DFT results

At the DFT-r2SCAN level, MgPd₂In (Fm3̄m, cubic) shows a R at λ = 450 nm of 33 %, a R at λ = 550 nm of 59 %, a R at λ = 633 nm of 78 % and a R at λ = 650 nm of 81 %.

According to DD-r²SCANH+SOC, Ba4Hf3O10 (I4/mmm) (+2.25% shear strain between [100] and [001]) has a theoretical band gap Eg of 6.17 eV.

According to PET-OMat-S (machine-learned potential), Sr₂Ir₃Ag (R3̄m, rhombohedral) has an average volume per atom of 20.1 A^3/atom.

According to r²SCAN+rVV10 with HSE06 band edges, Br incorporated on the Se sublattice in ordered BaSe₀.₈S₀.₂ (Immm, orthorhombic) (on the 4j site with fractional coordinates 0.5, 0, 0.3) has a (+/0) level relative to the valence band maximum of 2.80 eV and a (+/0) level's depth below the conduction band minimum of 0.04 eV.

According to DFT-r2SCAN, PtPHS (Pc, monoclinic) has an average volume per atom of 17.2 A^3/atom.

According to MACE-MPA-0 (machine-learned potential), TaW₂N₃ (P4/mmm, tetragonal) has a lowest q = 0 optical phonon frequency ν_opt (minus sign if imaginary) of -56.21 cm-1.

According to DFT-r2SCAN, UAuGe (P6₃/mmc, hexagonal) has a U 6d partial density of states at the Fermi level per eV per U atom of 0.85, a U 5f partial density of states at the Fermi level per eV per U atom of 1.24, an Au 5d partial density of states at the Fermi level per eV per Au atom of 0.13, a Ge 4s partial density of states at the Fermi level per eV per Ge atom of 0.017 and a Ge 4p partial density of states at the Fermi level per eV per Ge atom of 0.26.

At the DFT-HSE06 level, Hg3Te2S (Cmc21) shows a theoretical band gap Eg of 0.13 eV.

At the DFT-r2SCAN level, NbCuGa2 (P4/mmm) (remark: metallic, and in good metals electrons carry most of the heat) shows a K/G of 1.78, a longitudinal speed of sound of 5.63 km/s, a transverse speed of sound of 3.19 km/s, an average elastic wave velocity vm of 3.55 km/s, a characteristic Debye temperature Θ of 431 K and a minimum lattice thermal conductivity of 1.1 W/m·K.

According to r²SCAN+U+rVV10, Tl₂AgMnBr₆ (C2/m, monoclinic) has a mean Bader charge on thallium atoms of 0.74 e, a mean Bader charge on silver atoms of 0.63 e, a mean Bader charge on manganese atoms of 1.38 e and a mean Bader charge on bromine atoms of -0.58 e.

According to DFT-PBEsol, CoMnS₃ (010) (P2₁/m, monoclinic) (9.8 Å thin film) (remark: doubtful) has a surface energy σ of 0.77 J m-2.

At the DFT-HSE06 level, Y₂WO₆ (011) (P2₁2₁2₁, orthorhombic) (terminated by a half layer of O, with O beneath, from the bulk band edges) shows a valence band maximum below the vacuum level of 7.25 eV.

At the r²SCAN + spin-orbit coupling level, Mn₅Al (Cmmm, orthorhombic) shows an upper limit of the energy product of 15 kJ/m³ and a spin magnetization μ₀M of 0.28 T.

At the DFT-r2SCAN level, Co4Ir5 (I4/mmm) shows a volume dependence of the magnetic moment, ∂ln m/∂ln V of 1.27 and a K of 260 GPa.

At the DFT-r2SCAN level, Tb10In3Bi3 (P-62m) shows an Ep,mid/Ep,max of the three principal plasma energies of 1, a solar-weighted absorptance of a planar surface of 51 %, a light transmittance τv of a layer of thickness 10 nm under daylight illumination of 29 %, a negative of the ratio of the real to the imaginary part of the permittivity at 633 nm of 0.00, a spectral reflectance at 633 nm of 48 % and a polarization-dependent reflectance difference (633 nm) of 0 points.

At the DFT-r2SCAN level, BaCu₂F₈ (I4̄, tetragonal) shows an electron DOS effective mass of 21 m₀, a conduction band effective density of states Nc at 300 K of 2.3e+21 cm⁻³, a splitting between the lowest and second-lowest conduction bands of 0.00 eV, a density of states effective mass of holes of 29 m₀, an effective density of states in the valence band at 300 K of 3.9e+21 cm⁻³ and a VB1–VB2 splitting of 0.00 eV.

At the PBEsol+DMFT level, CrO₂ (Fm3̄m, cubic) (using the WO₂ cell parameters) shows a theoretical band gap Eg of 1.31 eV.

According to WC, Sc3SnO (Pm-3m) has a theoretical band gap Eg of 0.00 eV.

At the r²SCAN+rVV10 level, CsSbCl4 (C2/m) shows a C44 of 8.2 GPa, a C55 of 8.5 GPa, a C66 of 5.0 GPa, a C15 of -0.2 GPa, a C25 of -0.7 GPa and a C35 of -1.6 GPa.

According to DFT-r2SCAN, Li5AlS4 (P21/m) has an average volume per atom of 16.6 A^3/atom.

At the DFT-r2SCAN level, Sc₄N₂Se₃ (C2/m, monoclinic) (absolute temperature 600 K) shows a lattice thermal conductivity (κl) along [100] of 2.1 W/m·K, a κph ∥ b of 3.2 W/m·K and a lattice part of the thermal conductivity along c of 2.4 W/m·K.

At the r²SCAN+rVV10 level, Sr3Ca2Bi4 (P21/c) shows a ΔE_hull of 5 meV atom⁻¹, a cohesive energy (E_coh) of 3.35 eV/atom, a density of 6.25 g/cm^3 and a spin-orbit-corrected formation energy per atom of -1.060 eV/atom.

At the DFT-PBEsol level, CoPdMnNi (R3̄m, rhombohedral) (4/4 SL) shows a density of electronic states g(E) within roughly 0.4 eV on either side of the Fermi level of 1.409 states/eV per atom, an electron spin polarization in an energy window around EF of -17.27 % and a largest local magnetic moment (spin contribution) of 1.784 μB.

At the DFT-r2SCAN level, K2PtIn2O6 (C2/m) shows a nearest-neighbour Pt–O distance of 2.04 Å, a nearest-neighbour In–O distance of 2.19 Å and a nearest-neighbour K–O distance of 2.69 Å.